DFT results

Formula  Space group  Functional  Result
Pd2HfMg  P4/mmm, #123  DFT (PBEsol)  unit cell volume 68.36 Å³; number of atoms in the cell 4
NdCrO4  I41/amd  DFT (PBE)  unit cell volume 352.3 Å³; number of formula units Z 4
SnCs4Te4  P-43m, #215  r2SCAN+rVV10  unit cell volume 441.4 Å³; number of atoms in the cell 9
GaBNP  Pmc21, #26  HSE12  unit cell volume 93.54 Å³; number of formula units Z 2
InNi2CoSb  P-6m2, #187  DFT (PBEsol)  unit cell volume 75.40 Å³; number of atoms in the cell 5; volume per atom 15.08 Å³
La3LuO4Br4  P4mm  HSE06 hybrid DFT  unit cell volume (12 atoms) 281.3 Å³
PbSi3Ge4  P-4m2, #115  PW91  unit cell volume (8 atoms) 196.8 Å³; volume per atom 24.60 Å³
Ti3GeC2  P63/mmc, #194  r2SCAN+rVV10  unit cell volume (12 atoms) 146.3 Å³
In2ZrHf3  P-3m1, #164  DFT (PBEsol)  unit cell volume 126.9 Å³; number of formula units Z 1
SnSrS2  P21/m, #11  PET-OMat-S (machine-learned potential)  unit cell volume (Z = 2) 216.1 Å³
Cs2TaI7  Fm-3m  r2SCAN+rVV10  unit cell volume (40 atoms) 2045 Å³
MgCs2SiS4  P2/c, #13  HSE06 hybrid DFT  unit cell volume (16 atoms) 522.4 Å³; volume per atom 32.65 Å³
TiN  -  MS-B86bl  unit cell volume (Z = 4) 76.77 Å³; volume per atom 9.596 Å³
HgMg3TeSe3  Ima2, #46  PET-OMat-S (machine-learned potential)  unit cell volume (32 atoms) 945.4 Å³
Hf3ZrO8  I-42m  PET-OMat-S (machine-learned potential)  unit cell volume 271.8 Å³; number of formula units Z 2
GaBP2  P-4m2, #115  PBEsol+D3(BJ)  unit cell volume (Z = 1) 61.51 Å³; volume per atom 15.38 Å³
Pb3STe2  Immm, #71  PET-OMat-S (machine-learned potential)  unit cell volume (Z = 2) 391.1 Å³
Rb2In2Te6O16  P-1, #2  DFT-LDA  unit cell volume 426.4 Å³; number of formula units Z 1; volume per atom 16.40 Å³
In2SSe2  P3m1, #156  r2SCAN+D4  unit cell volume (Z = 1) 124.8 Å³; volume per atom 24.95 Å³
AuFrS  Cmcm, #63  DFT (PBEsol)  unit cell volume 454.2 Å³; number of atoms in the cell 12
ZnCuLiSiS4  I-4, #82  HSE06 hybrid DFT  unit cell volume 299.0 Å³; number of formula units Z 2
Nb3La2O9  Imma, #74  DFT (PBEsol)  unit cell volume (56 atoms) 759.4 Å³
PuTm2Rb2S6  C2/m, #12  r2SCAN+rVV10  unit cell volume 627.4 Å³; number of atoms in the cell 22
Y4Sb2AsTe  P2/m, #10  r2SCAN+rVV10  unit cell volume (8 atoms) 224.6 Å³